DFT results

When tetragonal sodium lutetium sulfide [#141] is calculated with PET-OMAD-S+D3(BJ) (machine-learned potential), the cell volume is 317.8 Å³, the number of formula units Z is 4 and the volume per atom is 19.86 Å³.
We ran r2SCAN on In4AsP3S8Se8 [C2] and found that its conventional cell volume (Z = 2) is 1308 Å³ and its volume per atom is 27.26 Å³.
When α-CdSO4 [Pmn21] is calculated with PBE, the volume of the conventional unit cell is 156.8 Å³ and the number of formula units Z is 2.
We ran PBE on Ca2LiGe [F-43m] and found that its unit cell volume (16 atoms) is 390.5 Å³.